DFT results

At the r2SCAN meta-GGA level, YNi4Ga8 (space group I4/mmm) shows a ρλ figure of merit along the worst transport axis of 16.8 ×10⁻¹⁶ Ω m². At the r2SCAN meta-GGA level, Ga4Pd5Sr2 (space group Fmmm) shows a ρλ figure of merit along the worst transport axis of 30.7 ×10⁻¹⁶ Ω m². According to r2SCAN meta-GGA, BiPt6Mg (space group P4/mmm) has a ρλ figure of merit along the worst transport axis of 20.9 ×10⁻¹⁶ Ω m². According to r2SCAN meta-GGA, Al2In4Sr3 (space group C2/m) has a ρλ figure of merit along the worst transport axis of 62.1 ×10⁻¹⁶ Ω m².